## ScZrAuZn (P4mm)
r2SCAN+D3(BJ) results
volume of the conventional unit cell (Z = 1): 74.36 Å³

## GaAlNP (P3m1)
DFT (LDA) results
volume of the conventional unit cell: 59.10 Å³
number of atoms in the cell: 4